Simulation summary

With r²SCAN+rVV10 with HSE06 band edges, we obtain for P63/mmc Zr(0001) on Fm-3m HfO2(111) (remark: this method failed a lab check: a barrier's change between two metals on one substrate) an electron barrier of 1.44 eV and a hole barrier of 3.99 eV.